Calculated properties

Hf3ZrN (space group Cm), interstitial S / DFT-r2SCAN / binding energy Eb of one inserted S atom 2.69 eV / change in cell volume induced by one extra sulfur atom 14.4 Å^3 / Δμ_tot of the cell upon incorporation of a single S atom 0.00 μB